When W2Ru3PtNi2 (space group Fmmm) is calculated with PBEsol, the cell volume V is 427.3 Å³, the number of atoms in the cell is 32 and the volume per atom is 13.35 Å³. We ran r2SCAN on Cd5SSe4 (space group R3m) and found that its unit cell volume (hexagonal axes) is 843.7 Å³, its number of formula units Z is 3 and its volume per atom is 28.12 Å³. We ran LDA on 1T-VS2 and found that its unit-cell volume (Z = 1) is 46.79 Å³. We ran r2SCAN on RuPt2 (space group P-3m1) and found that its unit cell volume (3 atoms) is 44.08 Å³. We ran r2SCAN+U on Nd8Cr7RhO24 (space group P-1) and found that its volume of the unit cell (Z = 1) is 465.6 Å³ and its volume per atom is 11.64 Å³. We ran r2SCAN on InGa2Al2 (space group P4/mbm) and found that its volume of the conventional unit cell is 189.6 Å³ and its number of atoms in the cell is 10. When W2Mo2S3Se5 (space group P3m1) is calculated with PET-OMAD-S+D3(BJ) (machine-learned potential), the conventional cell volume is 214.0 Å³ and the number of atoms in the cell is 12. We ran PET-OMat-S (machine-learned potential) on Au2CuIn (space group Pmmm) and found that its unit cell volume is 69.90 Å³ and its number of formula units Z is 1. We ran RPBE on Rb3Ti3O(PO4)3(P2O7) (space group Pca2_1) and found that its unit-cell volume (Z = 4) is 1854 Å³. We ran PET-MAD-S 1.6 (machine-learned potential) on SnGe2C3 (space group Cm) and found that its volume of the conventional unit cell is 319.4 Å³ and its number of atoms in the cell is 24. When Na4(O2)(OH)2 (space group Cmce) is calculated with r2SCAN+rVV10, the cell volume V (Z = 4) is 442.0 Å³. When rhombohedral LaAlO3 (space group R-3c) is calculated with r2SCAN+rVV10, the volume of the conventional unit cell (hexagonal axes) is 324.6 Å³ and the number of formula units Z is 6. When PdCo2NiO4 (space group P2/m) is calculated with PBE, the unit cell volume (8 atoms) is 81.06 Å³. We ran r2SCAN on CSi7 (space group Amm2) and found that its unit-cell volume (Z = 2) is 278.7 Å³ and its volume per atom is 17.42 Å³. We ran r2SCAN on Ag2VO2(AsO4) (space group P-1) and found that its volume of the conventional unit cell (20 atoms) is 261.4 Å³. We ran LDA on Ir2NiSn (space group P4/mmm) and found that its volume of the unit cell is 56.63 Å³, its number of formula units Z is 1 and its volume per atom is 14.16 Å³.